Calculated properties

2D heterostructure GaS/Bi2Te2Se | r2SCAN+rVV10 with HSE06 band edges | band offset CBM(GaS) − CBM(Bi2Te2Se) 1.45 eV
2D heterostructure MoSi2N4/Bi2Se3 | r2SCAN+rVV10 with HSE06 band edges | band offset CBM(MoSi2N4) − CBM(Bi2Se3) 1.82 eV
2D heterostructure YOBr/MoO3 | r2SCAN+rVV10 with HSE06 band edges | band offset CBM(YOBr) − CBM(MoO3) 4.50 eV
MoTeS on Mo0.75W0.25S2 | r2SCAN+rVV10 with HSE06 band edges | band offset CBM(MoTeS) − CBM(Mo0.75W0.25S2) -0.623 eV
Mg(OH)2 on Mo0.25W0.75Se2 | r2SCAN+rVV10 with HSE06 band edges | band offset CBM(Mg(OH)2) − CBM(Mo0.25W0.75Se2) 2.66 eV
2D heterostructure PbO/PtTe2 | r2SCAN+rVV10 with HSE06 band edges | band offset CBM(PbO) − CBM(PtTe2) 1.84 eV
2D heterostructure HfSe2/SnS | r2SCAN+rVV10 with HSE06 band edges | band offset CBM(HfSe2) − CBM(SnS) -1.606 eV
2D heterostructure CdCl2/CdPSe3 | r2SCAN+rVV10 with HSE06 band edges | band offset CBM(CdCl2) − CBM(CdPSe3) 0.263 eV